Calculations on Cs₂TlVF₆ (R3̄m, #166) with r2SCAN+U yield an enthalpy of formation of -2.95 eV atom⁻¹.
With PET-OMat-S (machine-learned potential), we obtain for Lu₂TiNbGe₂ (P4̄m2, #115) an enthalpy of formation of -0.68 eV atom⁻¹.
Calculations on Ir2CoCuAl4 (C222) with LDA yield an enthalpy of formation of -0.63 eV atom⁻¹.
With PBE0, we obtain for KSn(SO₄)F (P1̄, #2) an enthalpy of formation of -1.84 eV atom⁻¹.
With r2SCAN+rVV10, we obtain for Zn₂SnAs₂Po (P3m1, #156) an enthalpy of formation of -0.21 eV atom⁻¹.
Calculations on tremolite Ca₂Mg₅Si₈O₂₂(OH)₂ with r2SCANh yield an enthalpy of formation of -3.02 eV atom⁻¹. Measurements on Ca2Mg5Si8O22(OH)2 (C2/m) find a formation enthalpy of -2951.5 kcal/mol (tremolite).
Calculations on ScNi3Si2 (C2/m) with r2SCAN yield an enthalpy of formation of -0.76 eV atom⁻¹.
Calculations on Sc₅PtCu₄ (P4/mmm, #123) with r2SCAN yield an enthalpy of formation of -0.48 eV atom⁻¹.
Calculations on NaTiPO₅ (C2/c, #15) with SevenNet-0+D3(BJ) (machine-learned potential) yield an enthalpy of formation of -2.66 eV atom⁻¹.
With HSE06, we obtain for CoNi₂Ru (I4/mmm, #139) an enthalpy of formation of 0.53 eV atom⁻¹.
Calculations on CaMnO(AsO₄) (P2₁2₁2₁, #19) with r2SCAN+U yield an enthalpy of formation of -2.25 eV atom⁻¹.
With PBEsol, we obtain for ordered Hf₀.₅Zr₁.₅C (P3̄m1, #164) an enthalpy of formation of -0.66 eV atom⁻¹.
With PET-OMATPES (a learned potential that was trained on r2SCAN), at its own relaxed structure and not DFT's, we obtain for VCl₃ (R3̄, #148) (remark: in space group P-1) an enthalpy of formation of -1.61 eV atom⁻¹. Measurements on it find a formation enthalpy of -580.7 kJ/mol (298 K).
With RPA@r2SCAN, we obtain for ZnMoN₂ (P6₃mc, #186) an enthalpy of formation of -0.32 eV atom⁻¹.
With r2SCAN, we obtain for half-Heusler HfRhSb (F4̄3m, #216) an enthalpy of formation of -1.06 eV atom⁻¹.
Calculations on Rb₆CaO₄ (P6₃mc, #186) with r2SCAN yield an enthalpy of formation of -1.45 eV atom⁻¹.
With r2SCAN, we obtain for Fe₁₀GaB₃ (Fm3̄m, #225) an enthalpy of formation of -0.09 eV atom⁻¹.
Calculations on Ba3Cr2NpO9 (P-3m1) with r2SCAN+U yield an enthalpy of formation of -3.02 eV atom⁻¹.
With r2SCAN, we obtain for WNi4Rh (C2/m) an enthalpy of formation of -0.01 eV atom⁻¹.
With r2SCAN+SOC, we obtain for HgMg₃S₂Te₂ (P3m1, #156) an enthalpy of formation of -1.04 eV atom⁻¹.
Calculations on La₅LuIn₂N₂ (I4/mmm, #139) with r2SCAN+SOC yield an enthalpy of formation of -1.04 eV atom⁻¹.
With r2SCAN, we obtain for Mo₂RhB₂ (Immm, #71) an enthalpy of formation of -0.43 eV atom⁻¹.
With r2SCAN+rVV10, we obtain for Au₂Sb₂TeSe (P1̄, #2) an enthalpy of formation of -0.13 eV atom⁻¹.
Calculations on Mo₂NbSb (P4₂/mmc, #131) with optB88-vdW (remark: doubtful: it includes the strain energy of another functional's geometry) yield an enthalpy of formation of 0.09 eV atom⁻¹.
With vdW-DF-cx, we obtain for CaAgPO₄ (I4̄, #82) an enthalpy of formation of -2.13 eV atom⁻¹.
Calculations on Rb₂Ag₂BaI₆ (C2/m, #12) with r2SCAN+rVV10 yield an enthalpy of formation of -1.21 eV atom⁻¹.
Calculations on Cs₅BaBr₆ (C2/m, #12) with r2SCAN+rVV10 yield an enthalpy of formation of -1.96 eV atom⁻¹.
With r2SCAN+rVV10, we obtain for RbLiSm₂S₄ (Cmcm, #63) an enthalpy of formation of -2.13 eV atom⁻¹.
With r2SCAN, we obtain for La₂RuB₁₀ (Pbam, #55) an enthalpy of formation of -0.62 eV atom⁻¹.
Calculations on CoPtNi (Imm2) with HSE06 yield an enthalpy of formation of -0.35 eV atom⁻¹.
Calculations on YTaN₂O (P3₂21, #154) with PBEsol yield an enthalpy of formation of -1.98 eV atom⁻¹.
With r2SCAN, we obtain for VCr₂Ge (Ama2, #40) an enthalpy of formation of -0.14 eV atom⁻¹.